DFT results

Within CCSD(T) embedded in RPA+, diffusion of interstitial H in corundum Al2O3 (q = -1) (remark: this method missed its lab check) is found to have a barrier to long-range migration in 3D of 1.49 eV. cuspidine-type Gd4Ga2O9 was studied in HSE06, where its computed Eg (direct) equals 5.23 eV. the (01-15) CdAlBiTe surface (R3m) was studied in r2SCAN+rVV10 (remark: may be polar), where its E_surf equals 0.57 J/m2. Within r²SCAN, LaZnAl2 (Pnma) is found to have a heat of formation of -0.45 eV per atom. La2CuTiO6 (Pmc21) was studied in HSE06, where its total magnetic moment per atom equals 0.00 Bohr magnetons per atom. Sr4Rh2TiO9 (P321) was studied in r2SCAN shifted to the HSE06 gap, where its direct absorption onset at α = 1 μm⁻¹ equals 3.83 eV, its computed absorption threshold measured from the band-gap energy equals 0.00 eV, its direct absorption onset at α = 10 μm⁻¹ equals 3.86 eV, its linear absorption coefficient (direct transitions, 589 nm) equals 0.00 per μm and its limiting efficiency of a 0.5-micrometre-thick solar cell based on the direct absorption spectrum equals 0.2 %. Within HSE06+SOC, electrons in beta-As2Te3 (R-3m) is found to have a maximum PF/τ at room temperature with a Seebeck coefficient of at least 100 μV/K in magnitude of 13 ×10¹⁰ W/(m K² s) and a maximum PF/τ at 600 K with a Seebeck coefficient of at least 100 μV/K in magnitude of 50 ×10¹⁰ W/(m K² s). TiGa3(112)/Cu(100) was studied in r2SCAN+rVV10, where its work per unit area to separate the interface into two free surfaces equals 3.10 J/m2, its closest atomic contact across the interface equals 2.50 Å and its contact potential difference Φ(TiGa3) − Φ(Cu) equals -0.268 eV. Within r2SCAN+rVV10, KCeAgS3 (Cmcm) is found to have a Pugh's ratio B/G of 1.70, a longitudinal speed of sound of 3.82 km s⁻¹, a shear-wave speed cs of 2.19 km s⁻¹, a vm of 2.44 km s⁻¹, a ΘD of 249 K and an amorphous limit of the lattice thermal conductivity of 0.54 W/(m·K). Fe4CoNi3 (Im-3m) (double counting: fixed, bands: r2scan, kelvin: 600) was studied in r2SCAN+DMFT at 600 K with a fixed double counting, where its DMFT magnetic-ion character of the band-edge states (lesser of the two edge values, 0 if there is no gap or a broad band defines it) equals 0.00 % and its site-averaged persistent magnetic moment μ_Fe in DMFT equals 2.40 Bohr magnetons. Holes in Cd(C2H6OS)2(SCN)2 (P-1) was studied in r2SCAN+SOC, where its Seebeck coefficient (1e+18 cm⁻³ doping, 300 K) equals 719 uV/K, its Seebeck coefficient (1e+19 cm⁻³ doping, 300 K) equals 521 uV/K, its Seebeck coefficient (1e+20 cm⁻³ doping, 300 K) equals 324 uV/K and its Seebeck coefficient (1e+21 cm⁻³ doping, 300 K) equals 137 uV/K. La2RhSe (Cmcm) was studied in r2SCAN+rVV10, where its resistivity × MFP, worst axis equals 100 ×10⁻¹⁶ Ω m². CdBe2Se3 (Fdd2) was studied in r²SCAN, where its strongest IR peak position equals 439 1/cm, its maximum IR mode intensity equals 418 km/mol, its total IR intensity equals 2589 km/mol and its highest polar longitudinal optical phonon frequency equals 536 1/cm. PuGa6 (P4/nbm) was studied in r²SCAN, where its interband imaginary permittivity ε″ at 3 eV equals 27 and its interband imaginary permittivity ε″ at 5 eV equals 7.4. Within r²SCAN, Na6MgBr8 (Fm-3m) is found to have a total magnetic moment per atom of 0.00 Bohr magnetons per atom. The neutral Mg self-interstitial in Mg3MnN3 (P-3) (42-atom supercell, referenced to the pure elements) was studied in PBEsol, where its formation energy equals 1.73 eV.